DFT results

Co8 P8 Se3 Te5 in P1, no. 1
functional: DFT-HSE06
volume of the conventional unit cell: 381.9 Å³
number of formula units Z: 1
volume per atom: 15.91 Å³

Hf2ZnN in P63/mmc
functional: AM05
unit cell volume (8 atoms): 121.5 Å³

Pd2 Ta1 V1 in P4mm, no. 99
functional: vdW-DF3-opt1
unit-cell volume (Z = 1): 60.47 Å³

Br1 Ca2 N1 in R3̄m, no. 166
functional: DFT-PBEsol
cell volume V (hexagonal axes): 237.3 Å³
number of atoms in the cell: 12
volume per atom: 19.77 Å³

Ge1 Hf5 Sn2 Zr1 in Amm2, no. 38
functional: SevenNet-0 (machine-learned potential)
unit-cell volume (Z = 2): 388.7 Å³

GeSi2N4 in I-42d
functional: GFN1-xTB (tight binding)
unit cell volume (28 atoms): 305.4 Å³

Al1 F7 Mn2 Na6 O3 in P3m1, no. 156
functional: r²SCAN+U
unit-cell volume (Z = 1): 232.2 Å³

Pb1 Se3 Sr2 in P3̄m1, no. 164
functional: DFT-PBEsol
unit cell volume (6 atoms): 176.4 Å³

Ag1 Au1 In1 Y1 in F4̄3m, no. 216
functional: WC
unit cell volume: 327.2 Å³
number of formula units Z: 4

N2 O2 S2 Se1 in C2/c, no. 15
functional: HSE06+D3(BJ)
cell volume (28 atoms): 501.2 Å³

YFe3 in R-3m
functional: DFT-PBEsol
cell volume (hexagonal axes): 511.6 Å³
number of formula units Z: 9

Al2 Ge1 Sb2 in P4/nmm, no. 129
functional: r²SCAN+rVV10
volume of the unit cell (10 atoms): 250.9 Å³
volume per atom: 25.09 Å³

Ca6HfO8 in Fm-3m
functional: DFT-HSE06
cell volume V (Z = 4): 867.8 Å³

Au2 Ba6 Pd1 Pt1 in R3, no. 146
functional: DFT-r2SCAN
unit cell volume (hexagonal axes): 1253 Å³
number of formula units Z: 3

W in P6/mmm, no. 191
functional: GFN1-xTB (tight binding)
volume of the conventional unit cell (3 atoms): 52.94 Å³

Na2SO3 in P-3
functional: r²SCAN+rVV10
volume of the conventional unit cell (12 atoms): 152.6 Å³
volume per atom: 12.72 Å³